MnScF7 [No. 4]; r2SCAN+U and HSE06; C46 5.7 GPa
Rb2TiCl5 [No. 123]; MACE-MPA-0 (machine-learned potential); V/N 32.0 Å³/atom
V2Pd5 (0 0 1) surface [No. 15], 10.4 Å film; TASK; average DOS within approximately ±0.2 eV of the Fermi level 0.802 states/eV per atom; near-E_F spin polarization 49.22 %; highest spin magnetic moment among all atomic sites 2.341 μ_B
Nb2Co3Ru3 [No. 47]; r²SCAN; Drude plasma frequency 4.22 eV; root mean square (RMS) electron velocity on the Fermi surface 3.33 ×10⁵ m/s; resistivity–mean free path product (ρλ) 10.2 ×10⁻¹⁶ Ω m²; lowest free-carrier plasma energy 3.34 eV; plasma frequency along the direction where it is highest 4.91 eV; resistivity × MFP along the best axis 7.49 ×10⁻¹⁶ Ω m²